| formula | space group | method | remark | result |
|---|---|---|---|---|
| MoSi2-type OsAl<sub>2</sub> | - | PBE | - | volume of the conventional unit cell (6 atoms) 84.48 Å³ |
| CaSnSe<sub>2</sub> | P4/mmm, No. 123 | rVV10 | - | unit cell volume 110.3 Å³; number of atoms in the cell 4; volume per atom 27.57 Å³ |
| BaCuZnSn | R3m, No. 160 | HSE06 | - | cell volume V (hexagonal axes) 316.7 Å³; number of formula units Z 3 |
| YbIrIn5 | P4/mmm | LAK | - | cell volume V 168.9 Å³; number of formula units Z 1 |
| PbSi<sub>3</sub>C<sub>2</sub>Ge<sub>2</sub> | P3m1, No. 156 | GFN1-xTB (tight binding) | - | unit cell volume 138.8 Å³; number of atoms in the cell 8 |
| LaRuRhAs<sub>2</sub> | I-4m2, No. 119 | r2SCAN | - | unit-cell volume 193.2 Å³; number of atoms in the cell 10 |
| Zr<sub>3</sub>Sc<sub>3</sub>Ru<sub>2</sub>Pd<sub>4</sub> | I4/mmm, No. 139 | HSE06 | - | unit-cell volume (Z = 2) 426.3 Å³ |
| AgP<sub>2</sub> | P2<sub>1</sub>/c, No. 14 | r2SCAN | - | volume of the conventional unit cell (12 atoms) 227.4 Å³; volume per atom 18.95 Å³ |
| Cd<sub>3</sub>Zn<sub>3</sub>SSe<sub>5</sub> | P3m1, No. 156 | PBEsol | - | cell volume 296.1 Å³; number of atoms in the cell 12; volume per atom 24.67 Å³ |
| In<sub>6</sub>Sb<sub>5</sub>N | P31m, No. 157 | PET-OMAD-S (machine-learned potential) | - | cell volume V 363.9 Å³; number of atoms in the cell 12 |
| YNi2Cu2Zn | Cmmm | r2SCAN | - | cell volume 171.1 Å³; number of atoms in the cell 12; volume per atom 14.26 Å³ |
| AgPtCu | P4/nmm, No. 129 | EAM (force field) | doubtful: it relaxed to a cell whose proportions differ from the given one's by over 8% | cell volume V 85.07 Å³; number of formula units Z 2 |
| ScHf<sub>5</sub> | P-62m, No. 189 | PBEsol | - | unit cell volume (Z = 1) 130.0 Å³ |
| Ga<sub>5</sub>N<sub>2</sub>P<sub>2</sub>As | Imm2, No. 44 | MACE-MPA-0 (machine-learned potential) | - | unit cell volume 346.3 Å³; number of atoms in the cell 20; volume per atom 17.32 Å³ |
| PbHgSSe | P2/m, No. 10 | r2SCAN | - | unit cell volume 201.4 Å³; number of atoms in the cell 8 |
| Pt<sub>5</sub>Cu | Amm2, No. 38 | HSE06 | - | volume of the unit cell (Z = 2) 177.3 Å³; volume per atom 14.78 Å³ |
| RbO2Cl | Cmcm | r2SCAN+D4 | - | unit-cell volume 314.5 Å³; number of atoms in the cell 16 |
| Hf3IrPd2Al3 | P-62m | r2SCAN | - | unit cell volume (Z = 1) 155.8 Å³ |
| TaTiCo<sub>6</sub> | P4/mmm, No. 123 | LDA | doubtful | cell volume V 87.68 Å³; number of atoms in the cell 8; volume per atom 10.96 Å³ |
| Ba<sub>2</sub>YPaO<sub>6</sub> | R-3, No. 148 | r2SCAN+rVV10 | - | unit cell volume (hexagonal axes) 497.1 Å³; number of formula units Z 3 |
| C<sub>7</sub>H<sub>6</sub>N<sub>4</sub>S | P-1, No. 2 | r2SCAN+D4 | - | unit cell volume 387.1 Å³; number of atoms in the cell 36 |
| Ca<sub>2</sub>Al<sub>2</sub>O<sub>5</sub> | Fmmm, No. 69 | r2SCAN | - | volume of the unit cell (Z = 8) 818.6 Å³; volume per atom 11.37 Å³ |
| CaAuN | P4<sub>2</sub>/mmc, No. 131 | r2SCAN | - | unit cell volume (6 atoms) 105.7 Å³; volume per atom 17.61 Å³ |
| P<sub>4</sub>S<sub>3</sub> | Pnma, No. 62 | HSE06+D3 | - | cell volume (Z = 4) 637.0 Å³; volume per atom 22.75 Å³ |